Calculated properties

BaCuZnSn (space group R3m) / r2SCAN+SOC / unit cell volume (hexagonal axes, Z = 3): 312.6 Å³
Al4P2NAs (space group Pm) / GFN1-xTB (tight binding) / unit cell volume (Z = 1): 153.5 Å³
wurtzite InN (space group P63mc) / PW91 / unit cell volume (Z = 2): 65.95 Å³
In2Ga2Al3P7 (space group I-4m2) / GGA-PBE / unit cell volume (28 atoms): 635.9 Å³